Calculated properties

Within PBEsol, In4P2NSb [Pmm2] is found to have a longitudinal wave velocity of the polycrystalline aggregate of 4.302 km s⁻¹, a speed of sound (shear waves, polycrystal) of 2.249 km s⁻¹ and a θD from elastic constants of 258.7 K.
TaNbV4 [F-43m] was studied in MACE-MPA-0 (machine-learned potential), where its longitudinal wave velocity of the polycrystalline aggregate equals 6.123 km s⁻¹, its speed of sound (shear waves, polycrystal) equals 3.233 km s⁻¹ and its θD from elastic constants equals 434.7 K.
HfNi3 [Pm-3m] was studied in PET-OMat-S (machine-learned potential), where its longitudinal wave velocity of the polycrystalline aggregate equals 4.999 km s⁻¹, its speed of sound (shear waves, polycrystal) equals 2.677 km s⁻¹ and its θD from elastic constants equals 380.0 K.
Within PBEsol+D3(BJ)-ATM, Cd7Al [Fm-3m] is found to have a longitudinal wave velocity of the polycrystalline aggregate of 3.497 km s⁻¹, a speed of sound (shear waves, polycrystal) of 1.681 km s⁻¹ and a θD from elastic constants of 208.4 K.
Al4P3As [Amm2] was studied in PBEsol, where its longitudinal wave velocity of the polycrystalline aggregate equals 7.226 km s⁻¹, its speed of sound (shear waves, polycrystal) equals 4.031 km s⁻¹ and its θD from elastic constants equals 483.9 K.
V4N [Pm-3m] was studied in SevenNet-0 (machine-learned potential), where its longitudinal wave velocity of the polycrystalline aggregate equals 8.074 km s⁻¹, its speed of sound (shear waves, polycrystal) equals 3.121 km s⁻¹ and its θD from elastic constants equals 464.1 K.
Ga3AlAsSbP2 [Pmm2] was studied in PET-MAD-S 1.6 (machine-learned potential), where its longitudinal wave velocity of the polycrystalline aggregate equals 5.194 km s⁻¹, its speed of sound (shear waves, polycrystal) equals 3.016 km s⁻¹ and its θD from elastic constants equals 350.8 K.
VWNbRu [F-43m] was studied in PET-OMAD-S (machine-learned potential), where its longitudinal wave velocity of the polycrystalline aggregate equals 5.546 km s⁻¹, its speed of sound (shear waves, polycrystal) equals 2.873 km s⁻¹ and its θD from elastic constants equals 390.0 K.
Mg2HgZnTe3Se [Pm] was studied in PBEsol, where its longitudinal wave velocity of the polycrystalline aggregate equals 3.438 km s⁻¹, its speed of sound (shear waves, polycrystal) equals 1.673 km s⁻¹ and its θD from elastic constants equals 179.1 K.
Al8P5As3 [Amm2] was studied in HSE06, where its longitudinal wave velocity of the polycrystalline aggregate equals 7.193 km s⁻¹, its speed of sound (shear waves, polycrystal) equals 4.094 km s⁻¹ and its θD from elastic constants equals 488.1 K.
CoFe2Se4 [C2/m] was studied in PBEsol, where its longitudinal wave velocity of the polycrystalline aggregate equals 4.736 km s⁻¹, its speed of sound (shear waves, polycrystal) equals 2.712 km s⁻¹ and its θD from elastic constants equals 361.5 K.
Within MACE-MPA-0 (machine-learned potential), Ba2ZrTiSe6 [Fm-3m] is found to have a longitudinal wave velocity of the polycrystalline aggregate of 3.967 km s⁻¹, a speed of sound (shear waves, polycrystal) of 2.078 km s⁻¹ and a θD from elastic constants of 228.9 K.